First-principles data

yttrium platinum boride YPt$_3$B$_2$ in P6/mmm by r2SCAN-L → cell volume V 85.59 Å³, number of formula units Z 1
lead magnesium tin sulfide PbMgSnS$_3$ in Imm2 by MACE-MPA-0 (machine-learned potential) → cell volume V 283.2 Å³, number of atoms in the cell 12
gold bismuth telluride AuBiTe$_3$ in Cmc2$_1$ by PET-OMAD-S+D3(BJ) (machine-learned potential) → cell volume V (Z = 4) 646.2 Å³
zirconium indium silicide Zr$_6$InSi in Pm$\bar{3}$ by PBEsol → cell volume V (8 atoms) 164.4 Å³, volume per atom 20.55 Å³
MoTaW$_4$ intermetallic in Cmmm by optB86b-vdW → cell volume V (12 atoms) 193.8 Å³
lutetium aluminum hydride LuAlH$_6$ in R$\bar{3}$m by PBEsol → cell volume V (hexagonal axes, Z = 3) 187.1 Å³
Sr$_2$AgZn$_3$ intermetallic in Fmmm by r²SCAN → cell volume V (48 atoms) 1227 Å³, volume per atom 25.56 Å³
cesium rhenium oxide Cs$_3$ReO$_4$ in I$\bar{4}$2m by MACE-MPA-0+D3(BJ) (machine-learned potential) (remark: doubtful: it relaxed to a cell whose proportions differ from the given one's by over 8%) → cell volume V 377.8 Å³, number of formula units Z 2
VCo$_2$Pt intermetallic in P4/mmm by r2SCAN-L (remark: doubtful) → cell volume V (Z = 1) 49.43 Å³, volume per atom 12.36 Å³
ZnIn$_2$Se$_4$ (zinc indium selenide) in Aem2 by PBEsol → cell volume V (28 atoms) 738.3 Å³
silver oxide Ag$_3$O$_2$ in R$\bar{3}$m by PBEsol → cell volume V (hexagonal axes) 239.5 Å³, number of atoms in the cell 15
Ni$_8$SiAs$_2$ in C2/m by r²SCAN → cell volume V 251.0 Å³, number of formula units Z 2
zinc blende gallium(III) arsenide by optB88-vdW → cell volume V (Z = 4) 193.5 Å³, volume per atom 24.18 Å³
B33 ZrPd by vdW-DF2 → cell volume V (Z = 4) 165.3 Å³, volume per atom 20.66 Å³
calcium scandium selenide CaScSe$_2$ in R$\bar{3}$m by PBEsol → cell volume V (hexagonal axes) 263.7 Å³, number of formula units Z 3
TaWAl10 in P312 by SevenNet-l3i5 (machine-learned potential) → cell volume V (Z = 1) 188.5 Å³, volume per atom 15.71 Å³
magnesium iron fluoride MgFe$_2$F$_7$ in P$\bar{1}$ by r2SCAN+U → cell volume V (Z = 2) 233.8 Å³
calcium vanadium oxide Ca$_2$VO$_4$ in Cmce by r2SCAN+U → cell volume V 332.1 Å³, number of formula units Z 4
NbCuNi intermetallic in Pma2 by SOGGA → cell volume V 153.8 Å³, number of atoms in the cell 12, volume per atom 12.81 Å³
half-Heusler LiCaP by PET-OMAD-S (machine-learned potential) → cell volume V 266.0 Å³, number of formula units Z 4
WN (tungsten mononitride) in P6$_3$mc by LDA → cell volume V (4 atoms) 45.11 Å³, volume per atom 11.28 Å³
hafnium molybdenum boride HfMoB$_4$ in P6/mmm by r²SCAN → cell volume V 55.62 Å³, number of atoms in the cell 6
titanium platinum silicide TiPt$_7$Si$_8$ in Pm by MACE-MPA-0 (machine-learned potential) → cell volume V (16 atoms) 243.7 Å³, volume per atom 15.23 Å³
calcium titanium oxide Ca$_6$TiO$_8$ in Fm$\bar{3}$m by r2SCAN+rVV10 → cell volume V 827.4 Å³, number of atoms in the cell 60, volume per atom 13.79 Å³